{"formula": "cubic KBr(100) grown on monoclinic HfZrO₄(001) [ferroelectric hafnia (100)]", "xc": "r²SCAN+rVV10", "work of interfacial separation [J/m2]": 0.378, "closest atomic contact across the interface [angstrom]": 2.76, "interface dipole (ID) [eV]": -1.31}
{"formula": "scheelite-type SrMoO4", "sg": "I41/a", "case": "Mo on Sr's site", "xc": "r²SCAN with HSE06 band edges", "unpaired electron number in the q = -2 state": 2}
{"formula": "rubidium magnesium hydride (Rb₄Mg₃H₁₀)", "sg": "Cmce", "case": "cobalt substitutional on magnesium, 4a site (0, 0, 0), in equilibrium with the host's decomposition products", "xc": "r²SCAN with HSE06 band edges", "remark": "further charges may be stable", "defect formation energy at mid-gap [eV]": -0.53}
{"formula": "cadmium zinc mercury telluride (Cd₄ZnHgTe₆)", "sg": "P1", "xc": "Stillinger-Weber (force field)", "G_VRH [GPa]": 19.24, "Young's modulus (Voigt–Reuss–Hill average) [GPa]": 50.43, "maximum zone-centre phonon frequency ω_max of the modelled cell [1/cm]": 249.6, "excess enthalpy over a mechanical mixture of Cc Cd₂HgTe₃ and Cc Cd₂ZnTe₃ [meV atom⁻¹]": 1.394, "polycrystalline Poisson's ratio ν (Hill average)": 0.311, "polycrystalline P-wave velocity [km/s]": 3.356}